Computed values

When TiPdGe [No. 189] is calculated with r²SCAN, for the best-conducting or the mean polarisation (remark: above a zero of ε1 at 0.15 eV that is too damped to count), the energy of the lowest plasmon for the best-conducting or the mean polarisation is 17.71 eV.
We ran r²SCAN, for the best-conducting or the mean polarisation on Ti3TaO8 [P-4m2] and found that its energy of the lowest plasmon for the best-conducting or the mean polarisation is 1.35 eV.
When Sc2Pt3Si2 [Pbam] is calculated with r²SCAN, for the best-conducting or the mean polarisation (remark: above a zero of ε1 at 0.44 eV that is too damped to count), the energy of the lowest plasmon for the best-conducting or the mean polarisation is 19.29 eV.